Computed values

| Compound | Symmetry | Case | Functional | avg. NN distance rNN [Å] | Slab thickness between the outermost nuclei [Å] | Minimum atomic pair distance r_min [Å] |
|---|---|---|---|---|---|---|
| Ta5Ru6Pt | Immm | (010) facet, 10.2 Å thick layer | r2SCAN | 2.588 | 9.614 | 2.486 |